First-principles data

Crystal; Space group; Functional; Absorption of a small sphere in water (400 to 700 nm) [μm²/μm³]; Absorption of a small sphere in water (700 to 1350 nm) [μm²/μm³]
AlPtRh; I4mm; r²SCAN; 19; 5.1
Mg5LaP4; P-3m1; r²SCAN; 3.9; 6.6
Sn6Sr2Ba; P6/mmm; r²SCAN; 17; 9.7
Zn7Cu2Pd2; Imm2; r²SCAN; 20; 3.1
Ti2NiS4; Cm; r²SCAN; 13; 5.7
Cu2Si; Cmmm; r²SCAN; 16; 3.0
Al2Ag4MgCa; R-3m; r²SCAN; 23; 3.2
Pt2PdLaSi2; P-3m1; r²SCAN; 23; 3.8
BiGa4Pd15; P4/mmm; r²SCAN; 12; 3.4
V3CP; Cmcm; r²SCAN; 15; 4.4
Pd2IrMg3La3; P-62m; r²SCAN; 21; 5.4
Rh9Ti3Y3Si2; P-62m; r²SCAN; 12; 4.5
ScNiPdSn; F-43m; r²SCAN; 17; 6.4
SnAl3Au4; Pmm2; r²SCAN; 12; 2.9
Ni2HfSc; Fm-3m; r²SCAN; 17; 11
Ga2Sr; Imma; r²SCAN; 9.7; 3.4